Computed values

VMg2O3 in Immm, no. 71, temperature: 300, grain: 20 by DFT-HSE06 → four-phonon scattering rate normalized to the total rate for heat-carrying phonons at 300 K (BTE at the HSE06 level) 6.6 %, κ-weighted median phonon MFP (HSE06, BTE, 300 K) 54.4 nm